Calculated properties

vdW-DF-cx run on N2 Nb1 Ta1 (space group Pmma) finished: conventional cell volume = 85.06 Å³, number of formula units Z = 2
PBEsol+D3(BJ) run on Al3 As2 P1 (space group Imm2) finished: volume of the unit cell (12 atoms) = 261.8 Å³
DFT-PBEsol run on mercury sulfide (space group Pmn21) finished: unit cell volume (12 atoms) = 284.7 Å³
DFT (LDA) run on C1 Ge1 Sn2 (space group P3m1) finished: cell volume (Z = 3) = 248.8 Å³
DFT (r2SCAN) run on Ac1 Ga1 Ge3 Rh6 (space group P-6m2) finished: conventional cell volume (11 atoms) = 176.7 Å³, volume per atom = 16.06 Å³
MACE-MPA-0 (machine-learned potential) run on Bi1 Lu1 O6 Ti2 (space group P4/mmm) finished: volume of the conventional unit cell (10 atoms) = 118.9 Å³
DFT (LDA) run on Al4 Cu1 Ir1 (space group I422) finished: conventional cell volume = 176.3 Å³, number of atoms in the cell = 12, volume per atom = 14.69 Å³
DFT (LDA) run on Al1 Hf1 Ni1 Pd1 (space group F-43m) finished: volume of the conventional unit cell (Z = 4) = 232.5 Å³
DFT (r2SCAN) run on AlBAs2 (space group R3m) finished: unit cell volume (hexagonal axes, Z = 6) = 437.1 Å³
DFT (r2SCAN) run on Ni1 Rh1 Sc1 (space group Imma) finished: volume of the conventional unit cell (Z = 4) = 177.2 Å³
DFT (LDA) run on B1 Te1 Zr2 (space group P63/mmc) finished: unit cell volume = 147.2 Å³, number of atoms in the cell = 8, volume per atom = 18.40 Å³
MACE-MPA-0 (machine-learned potential) run on zinc blende cadmium oxide finished: volume of the conventional unit cell (Z = 4) = 136.6 Å³
DFT (r2SCAN) run on Bi1 K1 Se2 (space group R3m) finished: unit cell volume (hexagonal axes) = 369.8 Å³, number of atoms in the cell = 12
r2SCAN+rVV10 run on S2 Te1 V1 (space group P2/m) finished: cell volume V = 178.6 Å³, number of formula units Z = 2
DFT (r2SCAN) run on La12 Ni16 Sb3 Sn29 Sr4 (space group Cmm2) finished: cell volume (Z = 2) = 3044 Å³
DFT (r2SCAN) run on Ag1 As1 Sr2 (space group R-3m) finished: unit cell volume (hexagonal axes) = 410.7 Å³, number of formula units Z = 3